Calculated properties

* SiC(110) [F-43m] on top of Cu2O(110) [Pn-3m]: r2SCAN+rVV10 with HSE06 band edges band offset VBM(SiC) − VBM(Cu2O) -0.248 eV, band offset CBM(SiC) − CBM(Cu2O) 0.0233 eV